Computed values

Formula & Symmetry & Theory & Remark & Total energy with respect to the F4̄3m-ordered phase [meV per atom] \\
\hline
DyCuPb & P4₂/mmc, no. 131 & HISS & doubtful: it includes the strain energy of another functional's geometry & -399.0 \\
TaCoGe & P4222 & DFT-LDA & doubtful: it includes the strain energy of another functional's geometry & 445.8 \\